Calculated properties

Cs2KAmCl6 (Fm-3m) by r2SCAN+rVV10 → total magnetic moment per formula unit 6.0 μB
V2S2SeTe (P3m1) by PBE (remark: another spin order may be lower) → total magnetic moment 1.71 μB/formula unit
CdInSbTe (Cc) by r2SCAN+rVV10 → net moment 0.00 μB/formula unit
Sc2Mn5AlB2 (P4/mbm) by r2SCAN → net moment 12.23 μB/formula unit